formula	symmetry	case	theory	result
Fe2PuCl8	C2/m	-	r2SCAN+U+rVV10	hull distance 114 meV per atom; calculated density 3.59 g/cm3; formation energy E_f calculated with spin–orbit coupling (SOC) -1.491 eV atom⁻¹
Pb2WO5	C2/m	holes	HSE06 with spin–orbit coupling	Seebeck coefficient at 900 K and a carrier concentration of 1e+18 cm⁻³ 719 uV/K; Seebeck coefficient at 900 K and a carrier concentration of 1e+19 cm⁻³ 521 uV/K; Seebeck coefficient at 900 K and a carrier concentration of 1e+20 cm⁻³ 322 uV/K; Seebeck coefficient at 900 K and a carrier concentration of 1e+21 cm⁻³ 123 uV/K
SnCuDy	P6₃mc, No. 186	-	HSE	a-axis Seebeck coefficient α_a (undoped, T = 300 K) -10 uV/K; a-axis Seebeck coefficient α_a (undoped, T = 600 K) -19 uV/K; a-axis Seebeck coefficient α_a (undoped, T = 900 K) -25 uV/K; Seebeck coefficient S_c of the undoped material at 300 K -10 uV/K; Seebeck coefficient S_c of the undoped material at 600 K -20 uV/K; Seebeck coefficient S_c of the undoped material at 900 K -26 uV/K
Ca₃Pd₉B₂Bi	P3̄m1, No. 164	-	r²SCAN	ρ × λ (worst axis) 59.5 ×10⁻¹⁶ Ω m²
InS	P6₃/mmc, No. 194	-	r2SCAN+rVV10	bulk-to-shear modulus ratio 1.85; longitudinal elastic wave velocity (v_l) 3.44 km s⁻¹; transverse sound velocity 1.93 km s⁻¹; average speed of sound 2.15 km s⁻¹; T_Debye 215 K; minimum lattice thermal conductivity 0.46 W/m·K
alpha-Al₂ZnS₄	-	iron atom occupying a zinc lattice site	r2SCAN with HSE06 band edges	ZPL position for electron capture by a center of charge +1 2.11 eV; lattice relaxation energy for electron capture by the +1 charge state 0.27 eV; average phonon energy for electron capture in charge state +1 48 meV; lower-bound Huang-Rhys factor for capture of an electron by the defect with charge +1 5.7; classical electron capture barrier for charge state +1 3.05 eV; peak emission energy E_em for electron capture at charge +1 (if radiative) 1.83 eV
CdHPO₃	R3̄, No. 148	calculated at 300 K	r²SCAN	median mean free path of heat carriers 27 nm; κ-weighted median phonon speed 2.4 km s⁻¹; thermal-conductivity-weighted median phonon lifetime 9.1 ps
Sr3Cr2HfO9	C2	-	r2SCAN+U shifted to the HSE06 gap	n_b(589 nm) 2.32; refractive index at 38° from [001] at a wavelength of 589 nm 2.33; principal refractive index at 589 nm (39° from a) 2.85
Cu₂YKO₄	P4/mmm, No. 123	(001) slab	r²SCAN	E_vac − E_VBM 1.23 eV
PbSiO₃	R3̄, No. 148	-	r2SCAN's bands fitted to HSE06's (with spin-orbit coupling)	electronic band gap used (HSE06 hybrid functional, spin-orbit effects included) 3.22 eV
GaAs	-	titanium atom occupying a gallium lattice site, in the growth limit that most favours this defect	r2SCAN with HSE06 band edges	formation energy with the Fermi level at midgap 1.73 eV
LaIBrF	R3m	-	r2SCAN+rVV10	strain ε of the layer when freed from the bulk 0.0 %; bulk layer spacing d 7.43 Å; minimum interlayer atom–atom distance 4.07 Å
V₂PdBaO₈	P3̄, No. 147	-	r²SCAN	root mean square atomic displacement (O, ∥ c, 298 K) 0.111 Å; root mean square atomic displacement (O, ⊥ c, 298 K) 0.102 Å
TlZr₂ScB₅	R3̄m, No. 166	-	r²SCAN	calculated density 7.23 g/cm3; cohesive energy E_c 6.25 eV atom⁻¹; N(E_F) 0.207 per eV per atom
RhZnF₆	R3̄, No. 148	-	GW (G0W0 from HSE06)	renormalisation factor Z at the valence-band maximum 0.77; Z_CBM 0.77
In₂CuSe₃Cl	Cm, No. 8	(010) slab, slab thickness = 10.2 Å	TM	surface EA 4.44 eV